Computed values

Ni4Ag5 (I4/mmm)
functional: PBEsol+DMFT
γ: 58.284 mJ/(mol K²)

B₄MoV (P6/mmm, No. 191)
functional: PBEsol+DMFT
γ: 7.002 mJ/(mol K²)

Cu₃MoTi₄ (P4/mmm, No. 123), -2.4% uniaxial deformation along [100]
functional: PBEsol+DMFT
γ: 45.544 mJ/(mol K²)

VPt3 (Pm-3m)
functional: PBEsol+DMFT
γ: 41.92 mJ/(mol K²)

FeIrNbNi (Pmmm, No. 47), under biaxial strain of -3% in the (001) plane
functional: PBEsol+DMFT
γ: 16.548 mJ/(mol K²)

BCo₂ (I4/mcm, No. 140), under 2.5 GPa pressure
functional: PBEsol+DMFT
γ: 32.25 mJ/(mol K²)
experimental value: BCo2 (I4/mcm) at ambient pressure: Sommerfeld coefficient 13.401 mJ/(mol K²)

Au₅Nb₃ (P4/mmm, No. 123)
functional: PBEsol+DMFT
γ: 25.808 mJ/(mol K²)

TaVSn (Imma)
functional: PBEsol+DMFT
γ: 7.155 mJ/(mol K²)

AlNi₃Pd₂ (C2/m, No. 12)
functional: PBEsol+DMFT
γ: 28.158 mJ/(mol K²)

C₂NbZr₂ (C2/c, No. 15)
functional: PBEsol+DMFT
γ: 5.020 mJ/(mol K²)

ClCuI (C2/m, No. 12), 2D sheet, 1 monolayer
functional: PBEsol+DMFT
γ: 5.796 mJ/(mol K²)

Co₂GePSr (I4mm, No. 107)
functional: PBEsol+DMFT
γ: 8.340 mJ/(mol K²)

CoZn₅Zr (P4/mmm, No. 123)
functional: PBEsol+DMFT
γ: 13.797 mJ/(mol K²)

AlInTi₂ (P4/mmm, No. 123)
functional: PBEsol+DMFT
γ: 12.968 mJ/(mol K²)

Al₆Ni (R3̄, No. 148)
functional: PBEsol+DMFT
γ: 6.671 mJ/(mol K²)

AuCoS2 (C2/c)
functional: PBEsol+DMFT
γ: 0.940 mJ/(mol K²)

CrHf₂Mn₃ (R3̄m, No. 166), under biaxial strain of -1.2% in the (101̄0) plane
functional: PBEsol+DMFT
γ: 33.234 mJ/(mol K²)

Ir₂NiSi₂ (P3m1, No. 156)
functional: PBEsol+DMFT
γ: 10.690 mJ/(mol K²)

SrCaNb2O6 (Pmn21), +2.25% uniaxial strain along [010]
functional: PBEsol+DMFT
γ: 12.51 mJ/(mol K²)

Co₂Ta₃ (I4/mmm, No. 139)
functional: PBEsol+DMFT
γ: 17.800 mJ/(mol K²)

Ti8Mo2NiPt (I4/mmm), -1.5% biaxial strain in the (100) plane
functional: PBEsol+DMFT
γ: 40.22 mJ/(mol K²)

HfCrP (Pnma)
functional: PBEsol+DMFT
γ: 19.215 mJ/(mol K²)

B₄CrW₃ (Imm2, No. 44)
functional: PBEsol+DMFT
γ: 10.744 mJ/(mol K²)

Zr3Ru2Cu (P4/mmm)
functional: PBEsol+DMFT
γ: 8.904 mJ/(mol K²)